Simulation summary

formula, symmetry, case, theory, result
RuSb (ruthenium antimonide), "Pnma, #62", "neutral vacant ruthenium site, Ru-rich", DFT-r2SCAN, energy of formation with atoms fixed at their unrelaxed positions 0.06 eV; change in total magnetization 0.0 Bohr magnetons
SrNb8O14 (strontium niobium oxide), "Pbam, #55", "neutral vacant strontium site, Sr-rich", DFT-r2SCAN, energy of formation with atoms fixed at their unrelaxed positions 6.36 eV; change in total magnetization 2 Bohr magnetons
UCrB4 (uranium chromium boride), "Pbam, #55", "neutral vacant boron site, 4h position, fractional coordinates 0.11, 0.55, 0.5, under boron-rich conditions", DFT-r2SCAN, energy of formation with atoms fixed at their unrelaxed positions 2.88 eV; change in total magnetization 0.1 Bohr magnetons
A15 Zr3Sn, Pm-3n, "neutral Sn vacancy, Sn-rich", DFT-r2SCAN, energy of formation with atoms fixed at their unrelaxed positions 4.40 eV
GeSbTe3, "R-3, #148", "neutral vacant antimony site, Sb-rich", r2SCAN+rVV10, energy of formation with atoms fixed at their unrelaxed positions 1.51 eV
Sr6TaO8, Fm-3m, "neutral O vacancy, site 24e at 0.2 0 0, O-rich", DFT-r2SCAN, energy of formation with atoms fixed at their unrelaxed positions 6.75 eV; change in total magnetization -1.1 Bohr magnetons
InAlAs2 (indium aluminum arsenide), "R3m, #160", "neutral vacant arsenic site, 3a position, fractional coordinates 0, 0, 0.62, arsenic-rich environment", r2SCAN+rVV10, energy of formation with atoms fixed at their unrelaxed positions 3.71 eV; change in total magnetization 1 Bohr magnetons
double perovskite Sr2YNbO6, -, "neutral vacant yttrium site, Y-rich", DFT-r2SCAN, energy of formation with atoms fixed at their unrelaxed positions 15.53 eV; change in total magnetization 1 Bohr magnetons
K(IF5)2(HF2), I4/mcm, "neutral F vacancy, site 8h at 0.29 0.79 0, F-rich", DFT-r2SCAN, energy of formation with atoms fixed at their unrelaxed positions 3.47 eV; change in total magnetization 1 Bohr magnetons
D1a WNi4, -, "neutral vacant nickel site, Ni-rich", DFT-r2SCAN, energy of formation with atoms fixed at their unrelaxed positions 1.96 eV; change in total magnetization 0.0 Bohr magnetons
C4H4O2N2, "P-1, #2", "neutral vacant oxygen site, 2i site at (0.3, 0.56, 0.82), O-rich conditions", r2SCAN+rVV10, energy of formation with atoms fixed at their unrelaxed positions 5.63 eV; change in total magnetization 0.0 Bohr magnetons
ZrV2O7, Pa-3, "neutral O vacancy, site 24d at 0.06 0.71 0.41, O-rich", DFT-r2SCAN, energy of formation with atoms fixed at their unrelaxed positions 5.78 eV; change in total magnetization 2 Bohr magnetons
intermetallic Zr5CoPb3, "P63/mcm, #193", "neutral vacant cobalt site, Co-rich", DFT-r2SCAN, energy of formation with atoms fixed at their unrelaxed positions 0.65 eV; change in total magnetization -0.2 Bohr magnetons
Ba2NiCuP2 (barium nickel copper phosphide), "P-6m2, #187", "neutral vacant phosphorus site, Wyckoff 1d, x = 1/3, y = 2/3, z = 0.5, phosphorus-rich growth", DFT-r2SCAN, energy of formation with atoms fixed at their unrelaxed positions 3.74 eV; change in total magnetization 0.0 Bohr magnetons
SrAg3As2, C2/m, "neutral Sr vacancy, Sr-rich", DFT-r2SCAN, energy of formation with atoms fixed at their unrelaxed positions 3.74 eV; change in total magnetization 0.0 Bohr magnetons
DyRh2Si2 (dysprosium rhodium silicide), "I4/mmm, #139", "neutral vacant rhodium site, Rh-rich", DFT-r2SCAN, energy of formation with atoms fixed at their unrelaxed positions 3.09 eV; change in total magnetization ΔM (4f moments not counted) 0.0 Bohr magnetons
wurtzite-stannite Cu2HgSiS4, -, "neutral vacant mercury site, Hg-rich", DFT-r2SCAN, energy of formation with atoms fixed at their unrelaxed positions 1.18 eV; change in total magnetization 0.0 Bohr magnetons
La2AuP2O, "C2/m, #12", "neutral vacant phosphorus site, 4i site at (0.45, 0, 0.86), P-rich conditions", DFT-r2SCAN, energy of formation with atoms fixed at their unrelaxed positions 2.26 eV
Sr2FeO4, I4/mmm, "neutral Fe vacancy, Fe-rich", r2SCAN+U, energy of formation with atoms fixed at their unrelaxed positions 8.17 eV; change in total magnetization -8 Bohr magnetons
Y2Mo3Si4 (yttrium molybdenum silicide), "P21/c, #14", "neutral vacant silicon site, lattice site 4e, (x, y, z) = (0.41, 0.55, 0.63), at the Si-rich chemical potential", DFT-r2SCAN, energy of formation with atoms fixed at their unrelaxed positions 3.30 eV; change in total magnetization 0.0 Bohr magnetons
TiNiAs (titanium nickel arsenide), "Pnma, #62", "neutral vacant arsenic site, As-rich", DFT-r2SCAN, energy of formation with atoms fixed at their unrelaxed positions 3.63 eV
V2CAs, P63/mmc, "neutral As vacancy, As-rich", DFT-r2SCAN, energy of formation with atoms fixed at their unrelaxed positions 1.77 eV; change in total magnetization 0.0 Bohr magnetons
Ni7PdSi8 (nickel palladium silicide), "P-1, #2", "neutral vacant nickel site, 2i site at (0.47, 0.16, 0.62), Ni-rich conditions", DFT-r2SCAN, energy of formation with atoms fixed at their unrelaxed positions 2.33 eV; change in total magnetization 0.0 Bohr magnetons
calcium-ferrite-type CaGa2O4, -, "neutral vacant gallium site, Ga-rich growth conditions, 4c site at fractional coordinates (0.06, 0.25, 0.39)", DFT-r2SCAN, energy of formation with atoms fixed at their unrelaxed positions 10.57 eV
Zr5Al3C (zirconium aluminum carbide), "P63/mcm, #193", "neutral vacant aluminum site, Al-rich", DFT-r2SCAN, energy of formation with atoms fixed at their unrelaxed positions 2.59 eV; change in total magnetization 0.0 Bohr magnetons
BaSrTa2O7, Immm, "neutral Sr vacancy, site 2d at 0.5 0 0.5, Sr-rich", DFT-r2SCAN, energy of formation with atoms fixed at their unrelaxed positions 10.69 eV
LiMnSc4S8, Cm, "neutral Li vacancy, Li-rich", DFT-r2SCAN, energy of formation with atoms fixed at their unrelaxed positions 3.37 eV; change in total magnetization -1 Bohr magnetons